First-principles data

According to r2SCAN+rVV10, ZrNi2Be3 (space group P6/mmm) has a conventional cell volume of 66.78 Å³ and a number of formula units Z of 1.